Calculated properties

According to SevenNet-0 (machine-learned potential), ordered Mg0.25Hg0.25Zn0.5Te0.25Se0.75 (Cm, #8) has a volume of the conventional unit cell of 442.5 Å³ and a number of atoms in the cell of 16.
At the r2SCAN level, HfTaW2C4 (P-1, #2) shows a unit-cell volume (8 atoms) of 88.39 Å³.
At the r2SCAN level, CrB-type calcium monosilicide (Cmcm, #63) shows a conventional cell volume (Z = 4) of 189.6 Å³ and a volume per atom of 23.70 Å³.
At the r2SCAN level, Sr2HFCl2 (P-4m2, #115) shows a volume of the conventional unit cell of 118.0 Å³, a number of atoms in the cell of 6 and a volume per atom of 19.67 Å³.
At the r2SCAN+rVV10 level, RbInSn2Br6 (Pmc2_1, #26) shows a unit cell volume of 692.2 Å³, a number of formula units Z of 2 and a volume per atom of 34.61 Å³.
According to HSE06, FePd3 (I4/mmm, #139) has a unit cell volume of 116.2 Å³ and a number of atoms in the cell of 8.
According to r2SCAN, Ba3LaBC25F5 (P1, #1) has a unit cell volume (Z = 1) of 408.1 Å³.
According to PBEsol, Sn3PtS3Se3Te2 (Pm, #6) has a unit cell volume of 302.0 Å³ and a number of formula units Z of 1.
At the PBEsol level, TiGeO4 (I4_1/a, #88) shows a conventional cell volume of 225.5 Å³ and a number of formula units Z of 4.
According to vdW-DF-cx, NbRuZn (P63/mmc) has a unit cell volume of 88.75 Å³, a number of atoms in the cell of 6 and a volume per atom of 14.79 Å³.
According to r2SCAN, Ba4SbCl5 (Immm, #71) has a unit-cell volume (Z = 2) of 766.1 Å³.
At the HSE06 level, CsBrF2 (P63/mmc) shows a unit cell volume (Z = 2) of 258.8 Å³.
At the PBE level, B1 aluminium nitride shows a volume of the unit cell (Z = 4) of 67.41 Å³.
According to r2SCAN+U, LiTi2O4 (C2/m, #12) has a unit cell volume of 302.1 Å³ and a number of formula units Z of 4.
At the r2SCAN+rVV10 level, RbAlSb2 (Cm, #8) shows a unit cell volume of 583.0 Å³ and a number of formula units Z of 4.
According to vdW-DF-cx, HgAlSbSe (R3m, #160) has a unit cell volume (hexagonal axes) of 354.4 Å³ and a number of atoms in the cell of 12.
According to PET-OMat-S (machine-learned potential), MnFeNi2 (P4/mmm) has a unit cell volume (4 atoms) of 44.94 Å³.
According to r2SCAN, BiGeBO5 (P31) has a volume of the unit cell (24 atoms) of 282.0 Å³.
At the r2SCAN+rVV10 level, TiCoGe (P-6m2) shows a cell volume (Z = 1) of 40.45 Å³.
At the r2SCAN level, Na2SrV4O12 (P4/nbm) shows a unit cell volume of 554.4 Å³, a number of atoms in the cell of 38 and a volume per atom of 14.59 Å³.
At the r2SCAN level, Co7RhZn4B4 (P1, #1) shows a unit cell volume (16 atoms) of 161.3 Å³.
At the r2SCAN level, Nb2PtS6 (P-3m1, #164) shows a cell volume (Z = 1) of 186.3 Å³.
At the r2SCAN level, Ti2B2H3 (R-3m, #166) shows a unit cell volume (hexagonal axes) of 141.8 Å³ and a number of atoms in the cell of 21.
At the PBEsol level, NiFe (Pmmm, #47) shows a cell volume V (Z = 1) of 21.53 Å³.
According to r2SCAN, SrCdZn (P4/nmm, #129) has a volume of the conventional unit cell (Z = 2) of 163.7 Å³.
At the PBEsol level, Ti4AsInN2 (P-6m2, #187) shows a conventional cell volume (8 atoms) of 106.5 Å³.
According to PBEsol, Ta4NbN5 (P-6m2, #187) has a volume of the unit cell of 106.4 Å³ and a number of formula units Z of 1.
At the MACE-MPA-0 (machine-learned potential) level, Fe5Pt3 (Im-3m, #229) shows a unit cell volume of 220.9 Å³ and a number of atoms in the cell of 16.
At the optB86b-vdW level, RuTa3S8 (Imm2, #44) shows a cell volume of 446.2 Å³ and a number of formula units Z of 2.
According to PBEsol, HfTiGe (I4/mmm, #139) has a unit cell volume (Z = 4) of 206.4 Å³.
According to PBE, TaMoIr3Co3 (Pm, #6) has a volume of the conventional unit cell of 107.8 Å³ and a number of atoms in the cell of 8.
According to r2SCAN, ordered PbS0.4Se0.4Te0.2 (C2/m, #12) has a unit cell volume of 589.4 Å³ and a number of atoms in the cell of 20.